DFT results

FeP2W6 in P-4m2 was studied in r2SCAN, where its total magnetic moment equals 0.00 μB/formula unit. B3LiNaSi in P6_3mc was studied in r2SCAN, where its net moment equals 0.00 μB/formula unit. BaCaMgP2 in P3m1 was studied in r2SCAN, where its total spin moment per formula unit equals 0.00 μB. Within r2SCAN, Lu2O5Zn2 in P4_2/m is found to have a net moment of 0.00 μB/formula unit. Au7K4Mg in P-3m1 was studied in r2SCAN, where its total magnetic moment equals 0.00 μB/formula unit. S4SnZr in P2/m was studied in r2SCAN+rVV10, where its magnetic moment equals 0.00 μB/formula unit. Within PBEsol, Ca2MgCoS4 in Pmm2 (remark: another spin order may be lower) is found to have a magnetic moment of 0.98 μB/formula unit. Sc3TiCu2Si3 in Amm2 was studied in r2SCAN, where its magnetic moment equals 2.85 μB per formula unit. F6LiMn2 in Cmmm was studied in r2SCAN+U, where its net magnetisation per formula unit equals 9.0 μB. Within r2SCAN+rVV10, Al3GaTe4 in P3m1 is found to have a magnetic moment of 0.00 μB per formula unit. Within r2SCAN, AlSe8V4 in F-43m is found to have a total magnetic moment per formula unit of 5.00 μB. KLiSe in P63/mmc was studied in r2SCAN+rVV10, where its net magnetic moment equals 0.00 μB per formula unit. Mo2Te8VW in P3m1 was studied in r2SCAN (remark: another spin order may be lower), where its net magnetisation per formula unit equals 0.99 μB. Within r2SCAN, BaGe2Ru2 in Fddd is found to have a magnetic moment of 0.00 μB per formula unit. Co3FeNi3Pd in P-4m2 was studied in LDA (remark: another spin order may be lower), where its magnetic moment equals 9.61 μB/formula unit. Within r2SCAN+rVV10, Cl4KSb in P2/c is found to have a net magnetic moment of 0.00 μB per formula unit.